Computed values

## monoclinic Cu2MgV2O8 (copper magnesium vanadium oxide) (C2/m)
r2SCAN meta-GGA results
magnetic moment: 0.00 μB/formula unit

## tetragonal intermetallic Ti3PdAl4 (P4/mmm)
r2SCAN meta-GGA results
magnetic moment per formula unit: 0.00 μB

## 1:2 ordered perovskite Ba3ZnTa2O9
r2SCAN meta-GGA results
net moment: 0.00 μB/formula unit

## FeGeF6 (R-3)
MS-PBEl results
remark: another spin order may be lower
total spin moment: 4.0 μB/formula unit

## tetragonal intermetallic Rh2AlSn (P4/mmm)
r2SCAN meta-GGA results
net moment per formula unit: 0.00 μB

## siderite (FeCO3)
r2SCAN meta-GGA results
remark: other calculations of this phase find no net moment
total magnetic moment: 4.0 μB/formula unit

## orthorhombic RbNa2TiF6 (rubidium sodium titanium fluoride) (Pnnm)
r2SCAN+U results
total magnetic moment per formula unit: 1.0 μB

## monoclinic In2 Li5 S4 Sb1 Se2 Te2 (P2)
r2SCAN+rVV10 results
total spin moment: 0.00 μB per formula unit

## monoclinic Na2PbMgO4 (sodium lead magnesium oxide) (P2/m)
r2SCAN meta-GGA results
magnetic moment: 0.00 μB per formula unit

## trigonal Ba3MgTc2O9 (barium magnesium technetium oxide) (P-3m1)
r2SCAN meta-GGA results
magnetic moment: 0.00 μB/formula unit

## tetragonal B2 C1 Ni2 Pr1 (I4/mmm)
DFT (PBEsol) results
remark: other calculations of this phase find no net moment
total spin moment: 2.09 μB per formula unit

## monoclinic AlZrMoS5 (aluminum zirconium molybdenum sulfide) (Cm)
r2SCAN+rVV10 results
total spin moment: 0.00 μB/formula unit

## triclinic Br2 F8 Li1 Mo2 Na1 O2 (P-1)
rev-vdW-DF2 results
net moment per formula unit: 0.00 μB

## tetragonal CeScSi (cerium scandium silicide) (I4/mmm)
DFT (PBEsol) results
magnetic moment: 1.02 μB per formula unit

## trigonal intermetallic CoNi3Mn2 (P3m1)
r2SCAN meta-GGA results
remark: another spin order may be lower
magnetic moment: 8.41 μB per formula unit

## cubic intermetallic UPtAu4 (F-43m)
DFT (PBE) results
total spin moment per formula unit: 0.00 μB

## TaSi2 (I4/mmm)
DFT (PBE) results
magnetic moment: 0.00 μB per formula unit

## tetragonal NaTlS2 (sodium thallium sulfide) (I-42d)
r2SCAN meta-GGA results
net moment per formula unit: 0.00 μB

## TlIn4 (I4/m)
r2SCAN+rVV10 results
total spin moment: 0.00 μB/formula unit

## orthorhombic FeCoSi (iron cobalt silicide) (Pnma)
rVV10 results
total magnetic moment per formula unit: 2.18 μB

## TiVO4 (P-421m)
DFT (PBEsol) results
remark: other calculations of this phase find no net moment
net moment: 1.00 μB per formula unit

## cubic Cl1 Cu6 Ga1 O8 (Fm-3m)
r2SCAN meta-GGA results
magnetic moment: 0.00 μB per formula unit

## LiY2Mg2AlB12 (Pmm2)
r2SCAN meta-GGA results
total magnetic moment per formula unit: 0.00 μB

## Mn3FeNi4 (P4/mmm)
HSE06 hybrid DFT results
remark: another spin order may be lower
total magnetic moment per formula unit: 18.81 μB

## triclinic Li3Ni3FeO8 (lithium nickel iron oxide) (P-1)
r2SCAN+U results
net moment: 5.00 μB/formula unit

## cubic YCr4Ni3O12 (yttrium chromium nickel oxide) (Im-3)
PBE+U results
remark: another spin order may be lower
magnetic moment: 15.0 μB/formula unit

## rhombohedral HgCdTe2 (mercury cadmium telluride) (R3m)
r2SCAN+rVV10 results
magnetic moment per formula unit: 0.00 μB

## Fe4As5O13 (P-1)
r2SCAN+U results
net magnetic moment: 4.00 μB per formula unit

## GdCu4Hg (F-43m)
r2SCAN meta-GGA results
magnetic moment: 0.00 μB per formula unit

## scheelite-type SrZnF4
r2SCAN0 results
magnetic moment per formula unit: 0.00 μB

## TaFeIr6 (Pmma)
r2SCAN meta-GGA results
remark: not the ground state
net magnetic moment: 3.81 μB/formula unit

## gamma-TiAl (P4/mmm)
DFT (PBEsol) results
net moment per formula unit: 0.00 μB